lead mercury telluride Pb3HgTe4 (space group P4/mmm)
functional: rMS-RPBEl
volume of the conventional unit cell: 264.8 Å³
number of formula units Z: 1